C10H8Cl2N2OSV in #2 / r2SCAN+rVV10 / Cl 3p PDOS per atom integrated over occupied states 5.6 / VBM-referenced center of mass of the occupied Cl 3p partial DOS -2.54 eV
SrLaCuAlO5 in Pbcm / r²SCAN (remark: elastically unstable) / crystal density 5.53 g/cm3
Zn5RhLa2 in #63 / r²SCAN / La 5d PDOS at EF (states/eV/La atom) 1.05 / La 4f PDOS at EF (states/eV/La atom) 0.11 / Rh 4d PDOS at EF (states/eV/Rh atom) 0.42 / Zn 3d PDOS at EF (states/eV/Zn atom) 0.009
Ti2MnS6 in #164 / HSE06 / theoretical bandgap energy 0.58 eV
Sn12Pd4Ca in #204 / r²SCAN / lightness in the CIE L*a*b* color space 86 / a* value -2 / CIE 1976 b* coordinate 2 / colour coordinate C* (CIELAB) 3
Pt3RhSr2Ge4 in #115 / r²SCAN / net spin moment 0.03 μB per atom
NiZr3Y3Te2 in #189 / r²SCAN / reflectance dip wavelength 520 nm / reflectance R(λ_dip) 39 %
Ru5V6Nb in #65 / r²SCAN / ρλ along the worst axis 10.3 ×10⁻¹⁶ Ω m² / spin polarization P of the electric current 13 %
Ti3ScN4 in #65 / r²SCAN / formation energy -1.99 eV per atom
InAuSm in #189 / r²SCAN / Fermi-level DOS including spin-orbit effects 0.40 per eV per atom
BiAgOF2 in #63 / r²SCAN / CBM effective mass 0.59 m₀
GeSe2O6 in #205, Sb dopant on a Ge site / r2SCAN with HSE06 band edges (remark: further charges may be stable) / (1+/1-) charge transition level above the VBM 4.10 eV / (1+/1-) charge transition level below the CBM 0.99 eV
SnCdAg2SeS3 in #8, In dopant on a Cd site / HSE06 / (1+/0) charge transition level above the VBM 1.11 eV / (1+/0) charge transition level below the CBM 0.02 eV
Al2PSe in P-3m1, (0001) surface / r2SCAN+rVV10 / specific surface energy 0.12 J/m2
Rh9Ta2Zr in #164 / r²SCAN / volume per atom 14.7 Å^3/atom
Bi3AuPd4Ba2 in #115 / r2SCAN+rVV10 / Fermi-level DOS including spin-orbit effects 0.47 per eV per atom
InP(001) surface in #136, 18.7 Å thin film / HSE06 / specific surface energy 0.66 J/m2 [experiment: InP (F-43m): surface energy = 0.86 J/m² (single crystal, (110) face, indentation bend fracture)]
PdMgO3 in #161 / r²SCAN / ⟨V_Bader⟩(Mg) 4.5 Å^3 / ⟨V_Bader⟩(Pd) 11.3 Å^3 / ⟨V_Bader⟩(O) 12.0 Å^3
amorphous Si0.8Ga0.2O1.9 on monolayer WS2 / r²SCAN (remark: a learned potential made the glass; this method failed its lab check) / volumetric mass density of the gate dielectric 2.540 g/cm3 / ion-clamped dielectric constant of the insulator 2.227
MnNbB in #189 / r²SCAN / imaginary dielectric function ε2 (interband only) at 0.5 eV 28 / imaginary dielectric function ε2 (interband only) at 0.75 eV 17 / imaginary dielectric function ε2 (interband only) at 1 eV 24 / imaginary dielectric function ε2 (interband only) at 1.25 eV 26 / imaginary dielectric function ε2 (interband only) at 1.5 eV 30 / imaginary dielectric function ε2 (interband only) at 2 eV 40
NiCr3P2 in #26 / r²SCAN / principal EFG component Vzz at the Ni site 1.87 ×10²¹ V/m² / η of the EFG at Ni 0.13 / magnitude of the Ni quadrupole coupling constant 7.31 MHz / highest zero-field quadrupole resonance frequency of the Ni nuclei 3.66 MHz
Au3AsS3 in R3c / r2SCAN + spin-orbit coupling / S_undoped(900 K) -920 μV/K
Bi4Ba8H2O in #139 / r2SCAN+rVV10 / hole effective mass mh* in the (001) plane 0.27 m₀ / mh* (∥ c) 13 m₀
Cu2SbSe3 in #12 / r2SCAN+rVV10 / lightness in the CIE L*a*b* color space 67 / a* value -1 / CIE 1976 b* coordinate -3 / colour coordinate C* (CIELAB) 3
non-crystalline In0.41Zn0.4Hf0.19O1.4 / r2SCAN+rVV10 (remark: a learned potential made the glass) / volumetric mass density 7.06 g/cm3
OsCl2F6 in R-3 / r²SCAN (remark: doubtful: it includes the strain energy of another functional's geometry) / formation energy -1.44 eV per atom
GaCd2AgTe4 in #121 / r2SCAN + spin-orbit coupling (remark: The undoped crystal's own electrons and holes change the coefficient by 10 μV/K or more up to 10¹⁸ per cm³ at 900 K, and the second set's often at heavier doping and lower temperature too. Those values hang on the gap, and on giving electrons and holes the same relaxation time. r2SCAN usually makes a gap too narrow. HSE06 gives these bands a gap of 1.18 eV) / intrinsic thermopower at 600 K with a scattering rate proportional to the density of states -663 μV/K / intrinsic thermopower at 900 K with a scattering rate proportional to the density of states -438 μV/K
Au(111)/MgSiN2(010) interface / r2SCAN+rVV10 / shortest nearest-neighbor distance across the interface 2.17 Å / interface dipole 0.858 eV
4H-SiC covered by amorphous Ta0.9Al0.1O2.06N0.23 / r²SCAN (remark: a learned potential made the glass) / volumetric mass density of the gate dielectric 6.798 g/cm3 / ion-clamped dielectric constant of the insulator 4.043
Ga2Eu3 in #15 / r²SCAN / spectral reflectance R(λ) at 450 nm 43 % / spectral reflectance R(λ) at 550 nm 49 % / spectral reflectance R(λ) at 633 nm 52 % / spectral reflectance R(λ) at 650 nm 53 %
KLiWO4·H2O in Pbca / r2SCAN shifted to the HSE06 gap / index of refraction for a-polarized light (589 nm) 1.71 / n (E ∥ b, λ = 589 nm) 1.73 / refractive index along the c axis at 589 nm 1.70
VSc2C3 in #55 / r²SCAN / unscreened intraband plasma energy 2.54 eV / lowest principal unscreened plasma frequency 1.96 eV / lowest plasmon energy 14.54 eV / absorptance averaged over the solar spectrum in the opaque limit 54 % / fraction of daylight transmitted by a 10-nm-thick film 38 % / energy width ΔE of the hyperbolic window 0.00 eV